First-principles data

r²SCAN gives Sm3Ga5O12 (Ia-3d) a mean phonon frequency (Sm) of 144 cm-1, a mean phonon frequency (Ga) of 245 cm-1 and a mean phonon frequency (O) of 453 cm-1.
r²SCAN predicts that Pt2B (Fm-3m) has an electrons per atom (filled shells, Pt 5d) of 8.8, a band centre from the Fermi level (filled shells, Pt 5d) of -4.04 eV, an electrons per atom (filled shells, B 2p) of 2.5 and a band centre from the Fermi level (filled shells, B 2p) of -5.52 eV.
r²SCAN gives GaAl₃NAs₃ (P3m1) an energy of formation of -0.51 eV/atom.
r2SCAN+rVV10 gives Ba₅Sb₃Cl (P6₃/mcm) a mean Bader basin volume (Ba) of 29.9 Å³, a mean Bader basin volume (Sb) of 54.0 Å³ and a mean Bader basin volume (Cl) of 29.6 Å³.